Computed values

Compound, Method, Remark, Phonon entropy at room temperature [k_B per atom], Zero-point vibrational energy [meV atom⁻¹]
melt-quenched amorphous Ta0.63La0.37O2.13, r²SCAN+rVV10, a learned potential made the glass, 2.65, 65.7
melt-quenched amorphous Ge0.22As0.41S0.37, r²SCAN+rVV10, a learned potential made the glass, 4.05, 35.7
"melt-quenched amorphous silicon calcium boron oxynitride (Ca/(Si+Ca+B) = 0.39, B/(Si+Ca+B) = 0.1, N/(N+O) = 0.18)", r²SCAN+rVV10, a learned potential made the glass, 1.92, 92.6
amorphous Si48Ba29Nb23 oxide, r²SCAN+rVV10, a learned potential made the glass, 2.38, 82.0
melt-quenched amorphous Sb0.43Te0.57, r²SCAN+rVV10, a learned potential made the glass, 6.10, 16.7
"melt-quenched amorphous silicon boron oxynitride (B/(Si+B) = 0.4, N/(N+O) = 0.5)", r²SCAN+rVV10, a learned potential made the glass, 1.32, 119
"melt-quenched amorphous silicon magnesium oxynitride (Mg/(Si+Mg) = 0.05, N/(N+O) = 0.13)", r²SCAN+rVV10, a learned potential made the glass; the cells have voids, 1.60, 105
melt-quenched amorphous In0.88Si0.06Sn0.06O1.56, r²SCAN+rVV10, a learned potential made the glass, 2.62, 63.4
"melt-quenched amorphous silicon strontium oxynitride (Sr/(Si+Sr) = 0.05, N/(N+O) = 0.93)", r²SCAN+rVV10, a learned potential made the glass, 1.29, 109
amorphous B54N46 at 2.716 g/cm³, r²SCAN+rVV10, a learned potential made the glass, 0.735, 143
amorphous HfAl2O5, r²SCAN+rVV10, a learned potential made the glass, 1.91, 82.1
"melt-quenched amorphous C-Si-N-H (30 at.% Si, 19 at.% N and 17 at.% H, balance C, 2.119 g/cc)", r²SCAN+rVV10, a learned potential made the glass, 1.186, 143
amorphous Si53B22Ca18Y7 oxynitride with 30% N, r²SCAN+rVV10, a learned potential made the glass, 1.71, 102
amorphous Ge44Se28Te28, r²SCAN+rVV10, a learned potential made the glass, 5.18, 23.5
a-Ti0.55Al0.27Nb0.18, r2SCAN, a learned potential made the glass; some cells are partly ordered, 3.52, 38.0
a-Co0.63Nb0.2Ta0.1Fe0.07, r2SCAN, a learned potential made the glass; some cells are partly ordered, 3.87, 33.0